Calculated properties

Crystal  Symmetry  Theory  Formation energy from the elements [eV atom⁻¹]
Cs3AuI2  I4/mmm, tetragonal  rev-vdW-DF2  -1.31
PtPd2Ga  P4/mmm, tetragonal  r²SCAN-L  -0.42